Simulation summary

The random-alloy phase of NbSe$_{0.75}$S$_{2.25}$ in P2$_{1}$/m was studied in r2SCAN+rVV10, where its E$_{mix}$ equals 8.1 meV atom⁻¹, its interaction parameter of mixing Ω$_{mix}$ equals 0.058 eV per shared site, its mass per unit volume equals 4.74 g/cm3 and its (V − V$_{Vegard}$)/V$_{Vegard}$ equals 0.4 %.